Calculated properties

crystal; space group; method; result
Li3Sc3HfS8; R-3m; DFT (r2SCAN); "effective mass of electrons in the (001) plane 0.62 m₀; c-axis electron effective mass 1.1 m₀"
double perovskite NiMnSc2O6; -; r2SCAN+U; "electron effective mass along the b axis 1.8 m₀; effective electron mass at 20° to the a* axis 4.2 m₀; effective electron mass at 20° to the c direction 10 m₀"
Mg4CdS5; I-4m2; DFT (r2SCAN); "effective mass of electrons in the (001) plane 0.29 m₀; c-axis electron effective mass 0.33 m₀"
NaCa2TcN4; Pmn2_1; DFT (r2SCAN); "electron effective mass along the b axis 1.9 m₀; c-axis electron effective mass 2.1 m₀; effective electron mass in the a direction 2.6 m₀"
K3Sb2(NO3)2F7; C2/m; DFT (r2SCAN); electron effective mass along the b axis 1.1 m₀
CsEuMnO3; Cmcm; r2SCAN+U; "c-axis electron effective mass 6.7 m₀; effective electron mass in the a direction 19 m₀"
BaSn2O2(OH)2; P2_1/m; r2SCAN+rVV10; "effective electron mass at 3° to the a* axis 0.56 m₀; electron effective mass along the b axis 0.97 m₀; effective electron mass at 3° to the c direction 1.1 m₀"
niobium dioxyfluoride (NbO2F); Amm2; DFT (r2SCAN); "electron effective mass along the b axis 0.29 m₀; effective electron mass in the a direction 0.40 m₀; c-axis electron effective mass 46 m₀"
ordered GeTe0.25Se0.75; R3m; r2SCAN+rVV10; "effective mass of electrons in the (001) plane 0.31 m₀; c-axis electron effective mass 0.16 m₀"
Ag2NiGaF8; P2/m; r2SCAN+U; "conduction-band effective mass along the [101] axis 4.4 m₀; electron effective mass along the b axis 5.1 m₀"
Pb2CdBr6; P-3; r2SCAN+rVV10; "effective mass of electrons in the (001) plane 0.75 m₀; c-axis electron effective mass 0.86 m₀"
barium triselenide (BaSe3); P2_12_12; r2SCAN+rVV10; "electron effective mass along the b axis 0.15 m₀; c-axis electron effective mass 0.47 m₀; effective electron mass in the a direction 1.3 m₀"
K2CaMnI6; R-3; r2SCAN+U+rVV10; "effective mass of electrons in the (001) plane 6.3 m₀; c-axis electron effective mass 6.0 m₀"
ordered In0.5Ga0.5Te0.5Se0.5; P3m1; r2SCAN+rVV10; "effective mass of electrons in the (001) plane 0.23 m₀; c-axis electron effective mass 0.11 m₀"
AcRhH6; R-3m; DFT (r2SCAN); "effective mass of electrons in the (001) plane 0.49 m₀; c-axis electron effective mass 0.60 m₀"
Ca2SbBr; C2/c; r2SCAN+rVV10; "effective electron mass at 11° to the ab-plane normal 0.39 m₀; electron effective mass along the b axis 0.44 m₀; electron effective mass me* at 11° from a 0.47 m₀"
RbLaTeCl2; Cmcm; r2SCAN+rVV10; "effective electron mass in the a direction 0.29 m₀; c-axis electron effective mass 0.31 m₀"
Rb3GaF6; P-1; DFT (r2SCAN); "electron m* at 7° relative to [101] 0.50 m₀; conduction-band effective mass normal to that direction 0.51 m₀"
C2H2Cu3I2N3; P2/c; r2SCAN+rVV10; "effective electron mass in the a direction 1.4 m₀; electron effective mass along the b axis 1.8 m₀; me* (⊥ ab) 27 m₀"
C9H16O5; P2_1; r2SCAN+rVV10; "electron effective mass along the b axis 1.2 m₀; electron effective mass me* at 4° from a 2.1 m₀; effective electron mass at 4° to the ab-plane normal 8.5 m₀"
zinc germanium nitride (ZnGeN2); P2_1/c; DFT (r2SCAN); "effective electron mass at 17° to the ab-plane normal 0.20 m₀; conduction-band effective mass normal to that direction 0.22 m₀"
Ac2HgF8; C2/m; DFT (r2SCAN); "electron effective mass along the b axis 0.76 m₀; effective electron mass at 23° to the c direction 0.83 m₀; electron m* at 23° relative to [101] 1.1 m₀"
KZnGaCl4; P2_1/m; r2SCAN+rVV10; "electron m* at 5° relative to [10−1] 0.54 m₀; electron effective mass along the b axis 0.84 m₀; electron m* at 10° relative to [101] 1.2 m₀"
Ag2MgSnSe4; I-4; r2SCAN+rVV10; "effective mass of electrons in the (001) plane 0.14 m₀; c-axis electron effective mass 0.12 m₀"
Pb2TiF8; C2/m; DFT (r2SCAN); "electron m* at 24° relative to [101] 5.2 m₀; electron effective mass along the b axis 15 m₀"
GdTbAg2S4; Cmm2; DFT (r2SCAN); "c-axis electron effective mass 0.39 m₀; electron effective mass along the b axis 0.53 m₀; effective electron mass in the a direction 0.59 m₀"
calcium fluoroberyllate (CaBeF4); I4_1/amd; DFT (r2SCAN); "effective mass of electrons in the (001) plane 0.59 m₀; c-axis electron effective mass 0.64 m₀"
Ba2SrCu2HgO6; P4/mmm; DFT (r2SCAN); "effective mass of electrons in the (001) plane 0.59 m₀; c-axis electron effective mass 30 m₀"
CsScCrCl6; C2; r2SCAN+U+rVV10; "electron m* at 6° relative to [101] 15 m₀; electron effective mass along the b axis 21 m₀"
KCuC2; P4_2/mmc; DFT (r2SCAN); "effective mass of electrons in the (001) plane 0.41 m₀; c-axis electron effective mass 0.46 m₀"
CuMg4Al9Si9O36; P2; DFT (r2SCAN); "electron m* at 2° relative to [10−1] 0.67 m₀; electron m* at 2° relative to [101] 0.73 m₀; electron effective mass along the b axis 1.0 m₀"
KBiHgF6; P-31c; DFT (r2SCAN); "effective mass of electrons in the (001) plane 11 m₀; c-axis electron effective mass 3.4 m₀"